First-principles data

Crystal  Space group  Method  Remark  Result
rhombohedral Sn₄GeTe₄Se  R3m  HSE06+D3  -  volume of the conventional unit cell (hexagonal axes) 865.5 Å³; number of formula units Z 3
trigonal CoPd₂F₉  P3̄  DFT (r2SCAN)  -  conventional cell volume 295.4 Å³; number of formula units Z 2; volume per atom 12.31 Å³
tetragonal KClF  I4/mmm  PBEsol+D3  -  cell volume (Z = 4) 253.8 Å³
hexagonal yttrium monocarbide  P6̄m2  HISS+SOC  -  unit cell volume 33.35 Å³; number of formula units Z 1; volume per atom 16.68 Å³
Mg2CdZnO4  C2/m  MACE-MPA-0 (machine-learned potential)  -  volume of the conventional unit cell (48 atoms) 524.3 Å³
tetragonal ZrTaCN  P4/mmm  DFT (PBEsol)  -  cell volume V 45.71 Å³; number of formula units Z 1; volume per atom 11.43 Å³
YNi4Ge  Cmmm  DFT (PBEsol)  -  unit cell volume 162.4 Å³; number of formula units Z 2; volume per atom 13.53 Å³
monoclinic TaNbVSi₆  P2  PET-MAD-S 1.6 (machine-learned potential)  -  conventional cell volume (9 atoms) 123.7 Å³
MnNi4Be3  P4/mmm  DFT (r2SCAN)  -  cell volume V (8 atoms) 75.68 Å³; volume per atom 9.460 Å³
rhombohedral Sb₃AsTe₃  R3m  r2SCAN+rVV10  -  volume of the unit cell (hexagonal axes) 640.7 Å³; number of atoms in the cell 21; volume per atom 30.51 Å³
orthorhombic Ag2SO4  Fddd  hybrid DFT (HSE06)  -  cell volume 795.8 Å³; number of atoms in the cell 56; volume per atom 14.21 Å³
orthorhombic CrMoN₂  Pmm2  PET-OMat-S (machine-learned potential)  -  cell volume 36.68 Å³; number of atoms in the cell 4
Zr3BN5  C2/m  DFT (r2SCAN)  -  conventional cell volume (Z = 4) 425.5 Å³
Pd2Pt8Ag  C2/m  EAM (force field)  -  volume of the unit cell (Z = 2) 328.7 Å³
monoclinic BSeBr  P2₁  r2SCAN+D4  -  unit cell volume (6 atoms) 157.3 Å³; volume per atom 26.21 Å³
tetragonal cesium tetraperoxotantalate  I4̄2m  r2SCAN+rVV10  -  volume of the conventional unit cell (24 atoms) 442.8 Å³; volume per atom 18.45 Å³
V3O5F  P-1  r2SCAN+U  -  unit cell volume 183.8 Å³; number of formula units Z 2; volume per atom 10.21 Å³
monoclinic SnGeSi₄P₈  Pm  PET-MAD-S 1.6 (machine-learned potential)  -  unit cell volume 310.4 Å³; number of formula units Z 1; volume per atom 22.17 Å³
orthorhombic MoRe  Cmmm  PET-OMAD-S (machine-learned potential)  -  unit cell volume (4 atoms) 59.92 Å³; volume per atom 14.98 Å³
monoclinic BiGaO₃  Cm  HSE06+D3  -  unit cell volume (Z = 2) 125.9 Å³
tetragonal Pt₄Ag₆LiAu  I4/mmm  hybrid DFT (HSE06)  -  cell volume (24 atoms) 391.1 Å³
orthorhombic Pt₂CuAl  Pmmn  DFT (r2SCAN)  -  unit-cell volume (8 atoms) 110.3 Å³
L12 Pt₃Zn  -  PET-OMat-S (machine-learned potential)  -  cell volume 60.59 Å³; number of formula units Z 1
trigonal ScBi₃Sb₂Se₉  P3m1  DFT (LDA)  -  volume of the unit cell 389.3 Å³; number of atoms in the cell 15; volume per atom 25.95 Å³
rhombohedral FeGa  R3̄m  DFT (r2SCAN)  -  cell volume (hexagonal axes, Z = 39) 1036 Å³; volume per atom 13.28 Å³
Sc4CoNi2  I4/mmm  DFT (r2SCAN)  -  volume of the unit cell 238.6 Å³; number of formula units Z 2; volume per atom 17.04 Å³
monoclinic Pd₃AgAuSn  Pm  hybrid DFT (HSE06)  -  cell volume V (6 atoms) 99.71 Å³
tetragonal CrPd₄Au₄  I4/mmm  DFT (r2SCAN)  not the ground state  unit-cell volume (18 atoms) 288.1 Å³
monoclinic KAgH₂  C2/m  DFT (r2SCAN)  -  unit cell volume 306.8 Å³; number of atoms in the cell 16; volume per atom 19.18 Å³
monoclinic MoNi₄  C2/m  EAM (force field)  -  unit cell volume 121.0 Å³; number of atoms in the cell 10
triclinic V₂Mo₃O₁₄  P1  r2SCAN+U  -  volume of the conventional unit cell 999.4 Å³; number of atoms in the cell 76
cubic TaIrNi₄  F4̄3m  SevenNet-l3i5 (machine-learned potential)  -  cell volume V (24 atoms) 293.1 Å³; volume per atom 12.21 Å³